Computed values

Crystal  Space group  Functional  Resistivity–mean free path product along the worst axis [×10⁻¹⁶ Ω m²]
hexagonal Sc2Fe6Ge3  P-62m, hexagonal  r2SCAN  40.3